DFT results

| compound | symmetry | functional | remark | Weiss constant θ [K] |
|---|---|---|---|---|
| Cr2BrCl3 | No. 6 | r2SCAN+U+rVV10 | - | -84 |
| OsCs3F7 | No. 127 | r²SCAN | - | -0.53 |
| MnCrMo | No. 74 | r²SCAN | - | -461 |
| GaFeV6 | No. 38 | r²SCAN | - | -1340 |
| Co2(OH)3Br | C2/m | r2SCAN+U | - | -16 |
| ReCrPbO6 | No. 149 | r2SCAN+U | - | -6.0 |
| La3N2Se | Cmcm | r²SCAN | - | 102 |
| VMnP2O7 | No. 5 | r2SCAN+U | - | -44 |
| 1:2 ordered perovskite Nb2NiBa3O9 | - | r2SCAN+U | - | -10 |
| GaFe2O4 | No. 15 | r2SCAN+U | - | 71 |
| Co4Sr3BaO12 | No. 1 | r2SCAN+U | - | -11 |
| Zr2CoCuZn | P21/m | r²SCAN | The state that began with all its spins parallel has lost its moments, and lies 17 meV per spin above this order in r2SCAN, which is far less than parallel spins do in the model. So its spins don't follow the model, and none of these values can be relied on | -100 |
| RuAg3Cl8 | No. 166 | r²SCAN | - | -235 |
| WP4O12 | No. 15 | r2SCAN+U | - | -7.2 |
| YV6Sn4 | R-3m | r²SCAN | With all its spins parallel, the crystal lies 53 meV per spin above this order in r2SCAN, which is far more than in the model. So its spins don't follow the model, and none of these values can be relied on | 3610 |
| Fr2CoSiO4 | Cmc21 | r2SCAN+U | - | -12 |